Formula  Space group  System  Method  Mean phonon thermal conductivity κph for 20 nm grains at 300 K from the Boltzmann transport equation with r2SCAN force constants and an altered mass for one atomic species [W/mK]
ordered ZnGe0.5Si0.5N2  P2_1, monoclinic  temperature: 300, grain: 20, mass of: Si, mass: 72.6  Boltzmann equation in r2SCAN, with Si's mass set to 72.6  6.16